Within DFT-r2SCAN, GaIn3O6 [Cmc2_1] (at 12 GPa) is found to have a lattice constant a of 8.350 Å, a lattice constant b of 10.48 Å, a lattice constant c of 5.154 Å, a density of 7.516 g/cm³, a mean distance to the nearest neighbour of 1.953 Å and a mean distance from the In site to its 7 nearest neighbours of 2.216 Å.
AgAlTeSe [Cc] was studied in r²SCAN+rVV10, where its energy above hull equals 25 meV/atom, its cohesive energy equals 3.57 eV/atom, its density equals 5.22 g/cm³ and its formation energy with spin-orbit coupling equals -0.537 eV/atom.